Computed values

With r2SCAN, we obtain for LaCu4Ge2 (Cmmm) an energy above hull of 74 meV/atom, a cohesive energy of 4.25 eV/atom, a states at Fermi level of 0.30 per eV per atom, an unenhanced Sommerfeld coefficient of 4.97 mJ/(mol K²) and a density of 7.83 g/cm³.